DFT results

| Crystal | Space group | Method | Remark | Result |
|---|---|---|---|---|
| MnZnTe2 | R-3m | GGA-PBE | another spin order may be lower | total spin moment 3.84 μB/formula unit |
| NpSiH | Cmcm | r²SCAN | - | magnetic moment 3.97 μB per formula unit |
| Li3Ir2In3 | R3m | r2SCAN+rVV10 | - | magnetic moment per formula unit 0.00 μB |
| In3AlBi4 | P-43m | r2SCAN+rVV10 | - | net magnetic moment per formula unit 0.00 μB |
| magnesium oxide (MgO) | R-3m | r²SCAN | - | magnetic moment 0.00 μB/formula unit |
| Li2Ni23O24 | P2/m | r2SCANh | the magnetic order is undecided | net magnetic moment 2.00 μB/formula unit |
| CrTaO4 | Cmmm | PBEsol+U | other calculations of this phase find no net moment | total magnetic moment 3.0 μB/formula unit |
| ZnCr2(SeO3)4 | Pc | r2SCAN+U | - | net moment per formula unit 6.00 μB |